* RbRaBr3 (Pnma): r2SCAN unit cell volume 783.4 Å³, number of formula units Z 4, volume per atom 39.17 Å³